crystal  space group  functional  unit cell volume [Å³]  number of formula units Z
TlLaSe2  P-3m1  HSE06 hybrid DFT  131.6  1